Ti₃Mo₂Al (P4/mmm), under 12 GPa by v2-sregTM -> average DOS within approximately ±0.2 eV of the Fermi level 0.992 states/eV per atom
defect chalcopyrite HgAl₂Te₄ by r2SCAN with spin–orbit coupling -> undoped electrical conductivity over relaxation time along the a axis at 600 K 1.6e-05 ×10¹⁸ per Ω m s, undoped electrical conductivity over relaxation time along the a axis at 900 K 0.0025 ×10¹⁸ per Ω m s, intrinsic c-axis conductivity per unit relaxation time (σ_c/τ) at T = 600 K 1.1e-05 ×10¹⁸ per Ω m s, intrinsic c-axis conductivity per unit relaxation time (σ_c/τ) at T = 900 K 0.0015 ×10¹⁸ per Ω m s
Co₃Pt₇ (C2/m) by DFT-r2SCAN -> 46 component of the elastic stiffness tensor in Voigt notation -4.5 GPa
Cu₂SnTe₃(100) surface (Imm2), film thickness 4.3 Å by DFT-PBEsol (remark: doubtful: this method may have relaxed the cell to another structure than the given one) -> average DOS within approximately ±0.2 eV of the Fermi level 0.217 states/eV per atom
HfTa₂As₂Se(0001) surface (P6̄m2) by DFT-r2SCAN -> WF 5.01 eV
Nb₄SnC₂P (P6̄m2) by DFT-r2SCAN -> intraband plasma frequency 4.83 eV, rms band velocity at the Fermi level 5.50 ×10⁵ m/s, ρ·λ 12.5 ×10⁻¹⁶ Ω m², smallest principal plasma frequency 3.43 eV, highest plasma frequency ω_p in any direction 5.40 eV, resistivity–mean free path product along the best axis 10.2 ×10⁻¹⁶ Ω m²
NiTa2O6 (Cmmm) by mBJ (remark: not the ground state; doubtful) -> electron effective mass m* 1.00 m_e
C₉H₁₄F₆N₃P (P1̄) by r2SCAN+rVV10 -> E_hull 149 meV per atom, crystal binding energy relative to isolated atoms 4.52 eV atom⁻¹, D_calc 1.74 g/cm^3
BiInS3 (P21/m), -1.6% biaxial strain in the (010) plane by DFT-PBEsol -> lowest optical phonon frequency at Γ (imaginary shown as negative) 38.63 1/cm, average electronic part of the relative permittivity 10.51, direction-averaged n(0) 3.242
La₂GeWO₈ (I4̄) by DFT-r2SCAN -> Ge–O nearest-neighbor distance 1.78 Å, W–O nearest-neighbor distance 1.79 Å, La–O nearest-neighbor distance 2.50 Å
SrMg₈Ag₄ (I4/mmm) by DFT-r2SCAN -> mean atomic volume 21.5 Å3/atom
TiCo5 (Cm) by DFT-PBEsol -> lowest optical phonon frequency at Γ (imaginary shown as negative) 115.7 1/cm
ZnTe (F-43m), P on Te's site next to a vacancy of Te by DFT-HSE06 (remark: the host may rearrange around P_Te–v_Te(-1); P_Te–v_Te can rearrange into a lower defect; shallow levels aren't counted) -> most negative stable charge state -1 e
hexagonal CdSe (101̄0)/SrGeO₃ (101̄) junction by r2SCAN+rVV10 -> work of separation 0.513 J/m2, shortest film–substrate distance 2.19 Å, interfacial dipole 0.245 eV
Ag₂MgZrSeS₃ (Pm) by DFT-PBEsol -> D_calc 5.012 g/cm^3, average distance from each atom to its closest neighbor 2.457 Å, lattice constant a 6.595 Å, lattice constant b 3.737 Å, c-axis length 6.808 Å, ∠(a, c) of the conventional cell 90.07 °
LaRhPtAl₂ (P4/nmm) by DFT-r2SCAN -> absorption cross section per unit volume of a small sphere in water from 400 to 700 nm 20 μm²/μm³, absorption cross section per unit volume of a small sphere in water from 700 to 1350 nm 5.5 μm²/μm³
ScNi4B (P6/mmm) by DFT-r2SCAN -> shear modulus μ 85.2 GPa, Young's modulus 222 GPa, transverse contraction ratio 0.30, D_calc 7.03 g/cm^3, bulk modulus under hydrostatic loading 187 GPa, universal anisotropy 0.05
Mg2HgZnTe4 (Pmm2) by PET-OMAD-S (machine-learned potential) -> lowest optical phonon frequency at Γ (imaginary shown as negative) 19.17 1/cm
Y4C2Te (Cmcm) by DFT-r2SCAN -> mean atomic volume 21.6 Å3/atom
W5MoN6 (P3m1) by MACE-MPA-0 (machine-learned potential) -> mean atomic volume 11.9 Å3/atom
PrBi2O4Cl (P4/mmm), electrons by DFT-HSE06 -> maximum S²σ/τ at 300 K 2.5 ×10¹⁰ W/(m K² s), maximum S²σ/τ at 600 K 7.0 ×10¹⁰ W/(m K² s), maximum S²σ/τ at 900 K 13 ×10¹⁰ W/(m K² s)
AuTe2Cl (Cmcm) by r2SCAN+rVV10 -> interband ε_2 at 0.5 eV 6.7, interband ε_2 at 0.75 eV 8.0, interband ε_2 at 1 eV 19, interband ε_2 at 1.25 eV 19, interband ε_2 at 1.5 eV 12, interband ε_2 at 2 eV 17
Sr2V2O7 (C2/m), Ni on V's site by DFT-HSE06 -> (1+/2+) CTL above the VBM 0.83 eV, (1+/2+) CTL below the CBM 4.06 eV, (0/1+) CTL above the VBM 1.44 eV, (0/1+) CTL below the CBM 3.45 eV, (1-/0) CTL above the VBM 2.00 eV, (1-/0) CTL below the CBM 2.90 eV
Ni₃(O₂)₄(011̄2) surface (R3̄), outermost layer a half-occupied layer of NiO₂, subsurface O by DFT-r2SCAN -> scalar surface stress ½ Tr f (positive if tensile) 0.4 N/m
Ca₂HfO₄ (Pbam), point defect Ca_Hf by DFT-HSE06 -> (2-/1-) CTL above the VBM 1.22 eV, (2-/1-) CTL below the CBM 4.25 eV
BiAl(BO3)2 (R-3) by DD-RSH-CAM with spin-orbit coupling -> calculated difference between the lowest direct and fundamental band gaps (E_dir − E_g) in DD-RSH-CAM 0.16 eV
Fe₃As (Pm3̄m) by optB88-vdW -> elastic constant C12 111.2 GPa, elastic constant C44 67.60 GPa, largest single-site spin moment (m_max) 2.465 Bohr magnetons, polycrystalline Poisson's ratio ν (Hill average) 0.349, polycrystalline P-wave velocity 4.741 km/s, polycrystalline shear wave velocity 2.283 km/s
NaVTeO6 (P-31c) by DFT-r2SCAN -> abs(C_Q) for V 1.13 MHz, max. NQR freq. (V) 0.241 MHz, EFG tensor eigenvalue V_zz for Te 1.68 ×10²¹ V/m², η_Q(Te) 0.00, EFG tensor eigenvalue V_zz for O 7.98 ×10²¹ V/m², η_Q(O) 0.35
Ni4Pd5 (Immm) by r2SCAN+rVV10 -> shear modulus μ 71 GPa, Young's modulus 189 GPa
CdTa gate electrode on amorphous HfO₂ by r2SCAN with HSE06 band edges (remark: a learned potential made the glass; doubtful) -> p-type Schottky barrier 4.204 eV
MgIrGe2 (Cmcm) by DFT-r2SCAN -> Ir–Ge nearest-neighbor distance 2.56 Å, Mg–Ir nearest-neighbor distance 2.65 Å
SbAs₂P (Pm), at a temperature of 600 K by r2SCAN+rVV10 -> 50% quantile of the κ_L-weighted phonon frequency distribution for a 100 nm grain size 65 1/cm, 90% quantile of the κ_L-weighted phonon frequency distribution for a 100 nm grain size 100 1/cm